- Ta2WCu [P4/mmm]: PBEsol unit cell volume 62.63 Å³, number of atoms in the cell 4, volume per atom 15.66 Å³
- Ta2V3Mo [R-3m]: PBEsol unit cell volume (hexagonal axes) 272.2 Å³, number of atoms in the cell 18
- CoNiSn4 [P4/mmm]: HISS unit cell volume 113.6 Å³, number of atoms in the cell 6, volume per atom 18.94 Å³
- BaRh6Si4 [P-6m2]: vdW-DF-cx unit cell volume 167.0 Å³, number of atoms in the cell 11